* K2CuP (Cmcm): AFQMC on cohesion (against r2SCAN+rVV10) correction by AFQMC to the cohesive energy -0.19 eV per atom
* Cu2BeGeS4 (I-4): AFQMC on cohesion (against r2SCAN) correction by AFQMC to the cohesive energy 0.01 eV per atom
* CuAl2PN4 (I-42m): AFQMC on cohesion (against r2SCAN) correction by AFQMC to the cohesive energy 0.01 eV per atom
* Cs4PH2I3 (Fmm2): AFQMC on cohesion (against r2SCAN) correction by AFQMC to the cohesive energy 0.11 eV per atom